{"compound": "Tl2ZrF6", "space_group": "P42/mnm", "method": "r2SCAN meta-GGA", "formation energy relative to the convex hull [meV/atom]": 44, "cohesive energy E_c [eV per atom]": 4.80, "density [g/cm³]": 5.29, "energy of formation including the spin-orbit interaction [eV per atom]": -3.072}
{"compound": "HfTiAs₂", "space_group": "P6̄m2, no. 187", "method": "r2SCAN meta-GGA", "EFG V_zz (Hf) [×10²¹ V/m²]": -7.48, "η of the EFG at Hf": 0.00, "absolute value of the nuclear quadrupole coupling constant of hafnium [MHz]": 610, "max. NQR freq. (Hf) [MHz]": 131, "EFG V_zz (Ti) [×10²¹ V/m²]": -1.95, "η of the EFG at Ti": 0.00}
{"compound": "Y₈ZnNi₃F₃₂", "space_group": "C2/m, no. 12", "method": "r2SCAN+U", "remark": "the magnetic order is undecided", "total magnetic moment per atom [μ_B/atom]": 0.05}
{"compound": "K₅AuCl₄(110) surface", "space_group": "C2/m, no. 12", "system": "film 12.6 angstroms in thickness", "method": "HSE06 hybrid DFT", "surface ionization energy [eV]": 5.37}
{"compound": "LaTe₂", "space_group": "Pma2, no. 28", "method": "r2SCAN+rVV10", "imaginary part of the dielectric constant due to interband transitions at 3 eV": 9.8, "imaginary part of the dielectric constant due to interband transitions at 5 eV": 11}
{"compound": "Al₂SSe₂", "space_group": "Cc, no. 9", "system": "+2% (010) biaxial strain", "method": "HSE06 hybrid DFT", "calculated minimum direct energy gap [eV]": 3.448}
{"compound": "Mn₄TaNbO₉", "space_group": "P3c1, no. 158", "method": "DFT (PBEsol)", "total magnetic moment per atom [μ_B/atom]": 1.33}
{"compound": "K3Ca(PO4)2", "space_group": "C2/m", "method": "HSE06 hybrid DFT", "calculated energy band gap [eV]": 1.58}
{"compound": "AgCu2F8", "space_group": "I222", "method": "r2SCAN meta-GGA", "electron DOS mass m_de [m_e]": 2.4, "CB effective density of states at 300 K [cm^-3]": 9.3e+19, "spacing of the two lowest conduction bands in the spin channel of the CBM [eV]": 1.01, "ΔE from CBM to opposite-spin CBM [eV]": 0.84, "hole eff. mass [m_e]": 12, "hole DOS mass m_dh [m_e]": 9.3}
{"compound": "BiIrSe", "space_group": "P213", "system": "N on Se's site, in the growth that favours it most", "method": "r2SCAN with HSE06 band edges", "defect formation energy with E_F halfway between the VBM and CBM [eV]": 4.17}
{"compound": "AgZnGa₆", "space_group": "C2/m, no. 12", "method": "r2SCAN meta-GGA", "EFG V_zz (Ag) [×10²¹ V/m²]": 6.51, "η of the EFG at Ag": 0.12, "EFG V_zz (Zn) [×10²¹ V/m²]": -3.05, "η of the EFG at Zn": 0.76, "absolute value of the nuclear quadrupole coupling constant of zinc [MHz]": 8.99, "max. NQR freq. (Zn) [MHz]": 2.48}
{"compound": "Li₃BiO₃", "space_group": "P1̄, no. 2", "method": "r2SCAN meta-GGA", "calculated energy band gap [eV]": 2.80}
{"compound": "PbIBr", "space_group": "Pnma, no. 62", "method": "r2SCAN+rVV10", "rms displacement of Br along the a axis at 298 K [Å]": 0.128, "root-mean-square displacement of bromine atoms along b at 298 K [Å]": 0.147, "rms thermal displacement of Br atoms parallel to c at 298 K [Å]": 0.137}
{"compound": "CuGe₂As₃", "space_group": "Cm, no. 8", "method": "PET-OMat-S (machine-learned potential)", "atomic volume [Å³ per atom]": 22.9}
{"compound": "Mg₃Pb₄S₇", "space_group": "R3̄m, no. 166", "method": "r2SCAN meta-GGA", "frequency of the lowest Γ-point optical mode (negative values denote imaginary frequencies) [cm-1]": 30.64}
{"compound": "Sc₃Co₂NiSn₃", "space_group": "P6̄2m, no. 189", "method": "r2SCAN meta-GGA", "bare intraband plasma frequency ħω_p [eV]": 2.34, "smallest eigenvalue of the unscreened plasma frequency tensor [eV]": 1.76, "energy of the lowest-lying plasmon [eV]": 15.23, "fraction of incident sunlight absorbed by an opaque specimen [%]": 48, "VLT (10 nm film) [%]": 19, "hyperbolic window width [eV]": 0.00}
{"compound": "CaMoO₃(SeO₃)", "space_group": "P1̄, no. 2", "method": "r2SCAN meta-GGA", "closest Se–O contact distance [Å]": 1.69, "closest Mo–O contact distance [Å]": 1.70, "closest Ca–O contact distance [Å]": 2.38}
{"compound": "Tl₅PSe₄Br₂", "space_group": "Amm2, no. 38", "method": "r2SCAN+rVV10", "EFG V_zz (P) [×10²¹ V/m²]": -0.098, "η of the EFG at P": 0.06, "EFG V_zz (Br) [×10²¹ V/m²]": -6.20, "η of the EFG at Br": 0.05, "absolute value of the nuclear quadrupole coupling constant of bromine [MHz]": 46.3, "max. NQR freq. (Br) [MHz]": 23.2}
{"compound": "BaGdO", "space_group": "P4/nmm, no. 129", "method": "r2SCAN meta-GGA", "atomic volume [Å³ per atom]": 35.1}
{"compound": "chalcopyrite MgSiP₂", "space_group": "I4̄2d, no. 122", "method": "HSE06 with spin-orbit coupling, on the junction's k-mesh", "calculated E_g of the junction material (with SOC) [eV]": 1.96}
{"compound": "Zr2MnGe2", "space_group": "P4/mbm", "method": "r2SCAN meta-GGA", "mean Bader atomic volume of zirconium [Å³]": 15.5, "mean Bader atomic volume of manganese [Å³]": 16.2, "mean Bader atomic volume of germanium [Å³]": 21.4}
{"compound": "Sc4Rh2CuAg", "space_group": "R-3m", "method": "r2SCAN meta-GGA", "bulk modulus B [GPa]": 119}
{"compound": "CaZn2Ga2", "space_group": "I4/mmm", "method": "r2SCAN meta-GGA", "EFG V_zz (Ca) [×10²¹ V/m²]": 1.36, "η of the EFG at Ca": 0.00, "absolute value of the nuclear quadrupole coupling constant of calcium [MHz]": 1.34, "max. NQR freq. (Ca) [MHz]": 0.288, "EFG V_zz (Zn) [×10²¹ V/m²]": -2.53, "η of the EFG at Zn": 0.00}
{"compound": "BaSr₂CaS₄", "space_group": "Cmmm, no. 65", "method": "PET-OMat-S (machine-learned potential)", "isotropic aggregate V_S [km s⁻¹]": 2.926, "θ_D from the mean sound velocity [K]": 317.8}